We ran r2SCAN on rhombohedral HfZr$_{2}$Al$_{4}$C$_{6}$ [R$\bar{3}$m, #166] and found that its bulk elastic modulus is 201 GPa.
We ran PBEsol on the (001) surface of Ti4CSb2 [I4/mmm] (7.0 Å film) and found that its vacuum work function is 3.65 eV.
We ran HSE06 on O on F's site in Sn3F8 [P21/c] (site 4e at 0.31 0.04 0.14) and found that its transition level (+1/-1) above E$_{v}$ is 1.44 eV and its transition level (+1/-1) below E$_{c}$ is 3.06 eV.
We ran r2SCAN on SnOF2 [Pca21] and found that its refractive index for light polarized along the a axis is 1.764, its refractive index for light polarized along the b axis is 1.630 and its refractive index for light polarized along the c axis is 1.759.
We ran r2SCAN+rVV10 on the (100) surface of Ba3Ga2Sb4 [C2/m] (ending in Sb over Ga) and found that its E$_{surf}$ is 0.63 J m⁻².
When cubic Rh$_{2}$CrIn [Fm$\bar{3}$m, #225] is calculated with r2SCAN, the cell volume per atom is 15.2 Å³ per atom.
When Al3 Ga1 In1 Sb5 [Cm, no. 8] is calculated with PBEsol, the calculated minimum direct band gap is 0.675 eV.
We ran HSE06+SOC on electrons in LaYO2Se [P21/m] and found that its Seebeck coefficient S at room temperature and doping concentration 1e+18 cm⁻³ is -530 μV K⁻¹, its Seebeck coefficient S at room temperature and doping concentration 1e+19 cm⁻³ is -333 μV K⁻¹, its Seebeck coefficient S at room temperature and doping concentration 1e+20 cm⁻³ is -152 μV K⁻¹ and its Seebeck coefficient S at room temperature and doping concentration 1e+21 cm⁻³ is -51 μV K⁻¹.
We ran r2SCAN with HSE06 band edges on Se on As's site in Cu6As4S9 [P1] (site 1a at 0.87 0.29 0.37) (remark: further charges may be stable) and found that its no. of unpaired electrons for defect charge 0 is 1 and its no. of unpaired electrons for defect charge -1 is 0.00.
When Tl2Pt(IO3)6 [R-3] is calculated with r2SCAN, the average QTAIM charge of Tl is 0.86 e, the average QTAIM charge of Pt is 1.72 e, the average QTAIM charge of I is 2.67 e and the average QTAIM charge of O is -1.08 e.
We ran r2SCAN+rVV10 on monoclinic Na$_{2}$CeBiSe$_{4}$ [P2/m, #10] and found that its calculated E$_{g}$^dir is 0.70 eV and its calculated E$_{g}$ (with SOC) is 0.23 eV.
We ran r2SCAN on orthorhombic Hf$_{3}$Cu$_{4}$Si$_{4}$ [Immm, #71] and found that its shortest Cu–Si distance is 2.20 Å and its shortest Hf–Si distance is 2.84 Å.
When orthorhombic Zr$_{3}$GaN [Cmcm, #63] is calculated with phonons alone in r2SCAN, at 300 K, the electronic mean free path ℓ at room temperature calculated with r²SCAN is 4.7 nm.
When the (100) tetragonal NbPd$_{4}$ surface [I4/m, #87] (6.2 Å film) is calculated with PBEsol, the near-Fermi-level density of states (DOS, window half-width ≈ 0.2 eV) is 0.904 states/eV per atom.
When C7H10N2O2 [P-1] (at 6 GPa) is calculated with HSE06+BSE, the binding energy of the first direct exciton is 2.090 eV, the lowest bright exciton energy is 4.491 eV and the BSE refractive index at 589 nm is 1.866.
When monoclinic Cd$_{2}$Ge$_{3}$O$_{8}$ [C2/m, #12] is calculated with r2SCAN, the number of electrons in occupied 4d states per Cd atom is 9.9, the band center ε_4d − E$_{VBM}$ of occupied Cd states is -6.13 eV, the number of electrons in occupied 4s states per Ge atom is 0.6, the band center ε_4s − E$_{VBM}$ of occupied Ge states is -7.54 eV, the number of electrons in occupied 4p states per Ge atom is 0.9 and the band center ε_4p − E$_{VBM}$ of occupied Ge states is -4.44 eV.
When La6InSi2 [Immm] is calculated with r2SCAN, the ρ × λ (worst axis) is 65.5 ×10⁻¹⁶ Ω m² and the current spin polarization is -13 %.
When the (10$\bar{1}$4) rhombohedral CsMgH$_{3}$ surface [R$\bar{3}$m, #166] (outermost layer a half-occupied layer of Mg$_{2}$H$_{2}$, subsurface 2 H) is calculated with r2SCAN, the vertical relaxation of surface magnesium (negative towards the centre of the slab) is 0.02 Å and the vertical relaxation of surface hydrogen (negative towards the centre of the slab) is 0.72 Å.
We ran r2SCAN on cubic Fr$_{2}$TlScF$_{6}$ [Fm$\bar{3}$m, #225] and found that its average QTAIM atomic volume of Fr is 39.2 Å^3, its average QTAIM atomic volume of Tl is 27.2 Å^3, its average QTAIM atomic volume of Sc is 8.1 Å^3 and its average QTAIM atomic volume of F is 16.1 Å^3.
When CsRbPdCl4 [Pmmm] is calculated with HSE06, the calculated band gap is 3.28 eV.
When tetragonal RuPd$_{3}$Ge$_{2}$Si$_{2}$ [P4mm, #99] is calculated with PBEsol, the calculated band gap is 0.00 eV.
When tetragonal CmAsO$_{4}$ [I4$_{1}$/a, #88] is calculated with r2SCAN, the electron eff. mass (ab plane) is 0.53 mₑ and the c-axis electron effective mass is 0.51 mₑ.
We ran r2SCAN+U on monoclinic Cs$_{2}$NpO$_{2}$Cl$_{4}$ [C2/m, #12] and found that its magnitude of the O quadrupole coupling constant is 1.38 MHz, its highest ν$_{NQR}$(O) is 0.411 MHz, its zz component of the Cl electric-field-gradient tensor in its principal axis system is -6.18 ×10²¹ V/m², its quadrupole asymmetry parameter for chlorine is 0.93, its magnitude of the Cl quadrupole coupling constant is 12.2 MHz and its highest ν$_{NQR}$(Cl) is 6.92 MHz.
When C6H14ClNO3Zn [P-1] is calculated with r2SCAN+rVV10, the calculated band gap is 5.28 eV.
Measurements on MoSe2 (P63/mmc) find an electronic permittivity of 17.1 (2H, in the basal plane, infrared reflectivity). We ran r2SCAN+rVV10 and r2SCAN on 2H-MoSe$_{2}$ and found that its position of the strongest Raman peak is 248 cm⁻¹, its % of total integrated Raman intensity in the dominant peak is 78, its scattering efficiency of the strongest Raman line is 3900 ×10⁻⁹ per cm per sr, its Raman efficiency summed over all modes is 5000 ×10⁻⁹ per cm per sr and its mean ε$_{∞}$ is 12.90.
We ran r2SCAN+rVV10 on rhombohedral Cs$_{4}$ScNp$_{3}$S$_{8}$ [R$\bar{3}$m, #166] and found that its effective mass of holes in the a–b plane is 0.85 mₑ and its hole effective mass along the c axis is 12 mₑ.
When monoclinic K$_{3}$U$_{2}$TiS$_{6}$ [C2/m, #12] is calculated with r2SCAN, the U-6d N(E$_{F}$) per eV per U atom is 0.16, the U-5f N(E$_{F}$) per eV per U atom is 0.69, the Ti-3d N(E$_{F}$) per eV per Ti atom is 0.96 and the S-3p N(E$_{F}$) per eV per S atom is 0.049.
When rhombohedral KBe$_{2}$(BO$_{3}$)F$_{2}$ [R$\bar{3}$c, #167] is calculated with r2SCAN, the effective mass of holes in the a–b plane is 2.2 mₑ.
We ran r2SCAN on Mn2N [P42/mnm] and found that its ρ × λ (worst axis) is 32.8 ×10⁻¹⁶ Ω m².
When monoclinic Y$_{4}$SnBiSe$_{2}$ [P2/m, #10] is calculated with r2SCAN+rVV10, the bulk elastic modulus is 68 GPa.
When triclinic C$_{18}$H$_{14}$ClN$_{3}$O$_{3}$ [P$\bar{1}$, #2] is calculated with r2SCAN+rVV10, the shortest C–Cl distance is 1.74 Å.
When cubic V$_{2}$MnIr [F$\bar{4}$3m, #216] is calculated with r2SCAN, the DOS(E$_{F}$) (with SOC) is 0.09 per eV per atom and the cohesive energy with SOC is 5.22 eV atom⁻¹.